Simulation summary

orthorhombic silicon diphosphide (SiP2) (Pbam) / r²SCAN+rVV10 / heat capacity at 50 K and constant volume: 8.7 J/(mol K) / heat capacity at 100 K and constant volume: 24.6 J/(mol K) / heat capacity at 200 K and constant volume: 48.9 J/(mol K) / heat capacity at 298 K and constant volume: 60.6 J/(mol K) / heat capacity at 600 K and constant volume: 70.8 J/(mol K) / heat capacity at 1000 K and constant volume: 73.2 J/(mol K)
Ga3 Rh1 Y2 (P6_3/mmc) / PBEsol+DMFT / γ: 11.490 mJ/(mol K²)
Cu6Sn5 with Au on 6 of 12 Cu sites and Al on 2 of 10 Sn sites / r2SCAN / relative volume of formation: -1.29 % / formation enthalpy: -0.138 eV/atom / energy relative to competing phases: 0.052 eV/atom
In2 Pt1 Rh1 (P4/mmm) / PBEsol+DMFT / γ: 3.404 mJ/(mol K²)
Co1 Ni3 P4 Y2 (P-4m2) / r2SCAN / formation energy relative to the convex hull: 40 meV atom⁻¹ / cohesive energy (E_coh): 5.08 eV/atom / D(E_F): 0.20 per eV per atom / unrenormalized Sommerfeld coefficient γ_0: 4.7 mJ/(mol K²) / mass per unit volume: 6.30 g/cc
α-titanium (Ti) (P6_3/mmc) / PBEsol+DMFT / γ: 2.687 mJ/(mol K²) [experimental value: Sommerfeld coefficient 3.332 mJ/(mol K²) (hcp, critically evaluated)]
Ba6RhPt2Ag (R3) / r2SCAN / formation energy relative to the convex hull: 64 meV atom⁻¹ / cohesive energy (E_coh): 3.66 eV/atom / D(E_F): 0.60 per eV per atom / unrenormalized Sommerfeld coefficient γ_0: 14.1 mJ/(mol K²) / mass per unit volume: 5.92 g/cc / formation energy per atom including spin-orbit coupling: -0.436 eV/atom
Ti2Cu3 (I4/mmm) / r2SCAN / formation energy relative to the convex hull: 40 meV atom⁻¹ / cohesive energy (E_coh): 4.31 eV/atom / D(E_F): 0.53 per eV per atom / unrenormalized Sommerfeld coefficient γ_0: 6.20 mJ/(mol K²) / mass per unit volume: 6.97 g/cc
Ba3 In3 Ir1 (C2/m) / r2SCAN / formation energy relative to the convex hull: 72 meV atom⁻¹ / cohesive energy (E_coh): 3.40 eV/atom / D(E_F): 0.61 per eV per atom / unrenormalized Sommerfeld coefficient γ_0: 10.01 mJ/(mol K²) / mass per unit volume: 6.52 g/cc / formation energy per atom including spin-orbit coupling: -0.472 eV/atom
MoMn2Al (Fm-3m) / PBEsol+DMFT / γ: 37.780 mJ/(mol K²)
BaCoZnGa2 (P4/mmm) / r2SCAN / formation energy relative to the convex hull: 89 meV atom⁻¹ / cohesive energy (E_coh): 3.07 eV/atom / D(E_F): 0.30 per eV per atom / unrenormalized Sommerfeld coefficient γ_0: 3.55 mJ/(mol K²) / mass per unit volume: 6.43 g/cc
In20 Ni11 Y4 (C2/m) / r2SCAN / formation energy relative to the convex hull: 11 meV atom⁻¹ / cohesive energy (E_coh): 3.66 eV/atom / D(E_F): 0.38 per eV per atom / unrenormalized Sommerfeld coefficient γ_0: 31.5 mJ/(mol K²) / mass per unit volume: 8.31 g/cc
B12 Sc1 Y1 (P4/mmm) / r2SCAN / formation energy relative to the convex hull: 82 meV atom⁻¹ / cohesive energy (E_coh): 6.25 eV/atom / D(E_F): 0.15 per eV per atom / unrenormalized Sommerfeld coefficient γ_0: 4.9 mJ/(mol K²) / mass per unit volume: 3.23 g/cc
RbNi4As3 (P4/mmm) / r2SCAN / formation energy relative to the convex hull: 32 meV atom⁻¹ / cohesive energy (E_coh): 3.85 eV/atom / D(E_F): 0.61 per eV per atom / unrenormalized Sommerfeld coefficient γ_0: 11.44 mJ/(mol K²) / mass per unit volume: 6.27 g/cc
amorphous Sb25As14Se61 / r²SCAN+rVV10 (remark: a learned potential made the glass) / S_vib(300 K): 5.30 k_B per atom / zero-point energy per atom: 23.2 meV atom⁻¹
potassium metathioborate (KBS2) (R-3c) / r2SCAN / lattice vibrational entropy at 50 K: 18.8 J/(mol K) / lattice vibrational entropy at 100 K: 46.8 J/(mol K) / lattice vibrational entropy at 200 K: 88.4 J/(mol K) / lattice vibrational entropy at 298 K: 118.4 J/(mol K) / lattice vibrational entropy at 600 K: 178.8 J/(mol K) / lattice vibrational entropy at 1000 K: 227.6 J/(mol K)
Ti6Fe5Ge (Immm) / r2SCAN / formation energy relative to the convex hull: 48 meV atom⁻¹ / cohesive energy (E_coh): 4.90 eV/atom / D(E_F): 0.46 per eV per atom / unrenormalized Sommerfeld coefficient γ_0: 13.0 mJ/(mol K²) / mass per unit volume: 6.35 g/cc
Al3 Ge2 Sr3 Zn1 (P-62m) / r2SCAN / formation energy relative to the convex hull: 109 meV atom⁻¹ / cohesive energy (E_coh): 3.23 eV/atom / D(E_F): 0.33 per eV per atom / unrenormalized Sommerfeld coefficient γ_0: 7.02 mJ/(mol K²) / mass per unit volume: 4.32 g/cc
D022 VPt3 (I4/mmm), [001] axis strained by -3%, remaining dimensions unchanged / PBEsol+DMFT / γ: 14.276 mJ/(mol K²)
Cr3Co (Cmcm) / PBEsol+DMFT / γ: 46.56 mJ/(mol K²)
Ag4 Te4 Ti1 (I-42m) / r²SCAN+rVV10 / lattice vibrational entropy at 50 K: 91.8 J/(mol K) / lattice vibrational entropy at 100 K: 192.6 J/(mol K) / lattice vibrational entropy at 200 K: 327.6 J/(mol K) / lattice vibrational entropy at 298 K: 413.1 J/(mol K) / lattice vibrational entropy at 600 K: 567.0 J/(mol K) / lattice vibrational entropy at 1000 K: 681.3 J/(mol K)
Ni3 Pt1 (R-3m), [1-100], [0001] shear strain component = +1.5% / PBEsol+DMFT / γ: 70.96 mJ/(mol K²)
fcc nickel (Ni), (110) in-plane biaxial strain of +0.5% / PBEsol+DMFT / γ: 22.15 mJ/(mol K²) [experimental value: unstrained Ni (Fm-3m): Sommerfeld coefficient 7.02 mJ/(mol K²) (low-temperature specific heat)]
In5 Sc1 Y6 (Immm) / r2SCAN / formation energy relative to the convex hull: 67 meV atom⁻¹ / cohesive energy (E_coh): 3.92 eV/atom / D(E_F): 0.61 per eV per atom / unrenormalized Sommerfeld coefficient γ_0: 17.3 mJ/(mol K²) / mass per unit volume: 5.92 g/cc
Mn1 P4 Ru1 (P2/m) / PBEsol+DMFT / γ: 20.430 mJ/(mol K²)
Au1 Ba1 Bi1 Sr1 (F-43m) / PBEsol / lowest ω_opt(Γ) (< 0 if imaginary): 35.40 cm^-1 / average linear CTE at 300 K: 21.82 ppm/K / average Grüneisen parameter at 300 K: 1.949 / constant-pressure heat capacity at 300 K: 102.48 J/(mol K) / S(298.15 K): 223.68 J/(mol K) / Δn (n_e − n_o): 0.000
Ba1 Ga6 Pt4 (P-6m2) / r2SCAN / formation energy relative to the convex hull: 24 meV atom⁻¹ / cohesive energy (E_coh): 4.54 eV/atom / D(E_F): 0.37 per eV per atom / unrenormalized Sommerfeld coefficient γ_0: 9.6 mJ/(mol K²) / mass per unit volume: 11.33 g/cc / formation energy per atom including spin-orbit coupling: -0.721 eV/atom
Tm3InN (Pm-3m) / r2SCAN / formation energy relative to the convex hull: 0.0 meV atom⁻¹ / D(E_F): 0.37 per eV per atom / unrenormalized Sommerfeld coefficient γ_0: 4.35 mJ/(mol K²) / mass per unit volume: 10.16 g/cc
Ga1 Ru2 Ti1 (P4/mmm) / r2SCAN / formation energy relative to the convex hull: 15 meV atom⁻¹ / cohesive energy (E_coh): 5.70 eV/atom / D(E_F): 0.60 per eV per atom / unrenormalized Sommerfeld coefficient γ_0: 5.68 mJ/(mol K²) / mass per unit volume: 9.58 g/cc
B2 Ga1 Ir5 Zn2 (P4/mbm) / r2SCAN / formation energy relative to the convex hull: 22 meV atom⁻¹ / cohesive energy (E_coh): 5.70 eV/atom / D(E_F): 0.22 per eV per atom / unrenormalized Sommerfeld coefficient γ_0: 5.2 mJ/(mol K²) / mass per unit volume: 15.52 g/cc / formation energy per atom including spin-orbit coupling: -0.303 eV/atom
Ag1 Y1 Zn1 (C2/m) / r2SCAN / formation energy relative to the convex hull: 32 meV atom⁻¹ / cohesive energy (E_coh): 3.17 eV/atom / D(E_F): 0.65 per eV per atom / unrenormalized Sommerfeld coefficient γ_0: 4.59 mJ/(mol K²) / mass per unit volume: 6.97 g/cc
B2 AlIr / PBEsol / average linear CTE at 300 K: 7.715 ppm/K / average Grüneisen parameter at 300 K: 2.068 / constant-pressure heat capacity at 300 K: 45.38 J/(mol K) / S(298.15 K): 53.88 J/(mol K)